When B2 Mg3 O8 Pd1 (space group C2/m) is calculated with hybrid DFT (HSE06), the electronic permittivity is 4.19, the refractive index is 2.05, the birefringence is 0.361, the reflectance below the gap is 0.118 and the electronic polarisability is 16.7 Å³ per formula unit.

When Cd1 Cl6 Cs1 Cu1 (space group P312) is calculated with hybrid DFT (HSE06), the calculated least direct gap is 1.85 eV.

We ran DFT (r2SCAN) on primitive tetragonal LuRh4B4 and found that its colour CIELAB (L*) is 77, its colour CIELAB (a*) is 3, its colour CIELAB (b*) is -1 and its colour CIELAB (C*) is 3.

We ran HSE06+D3 on C2H3AgClN (space group P21/m) (at a pressure of 0.5 GPa) and found that its volume is 13.8 Å³/atom.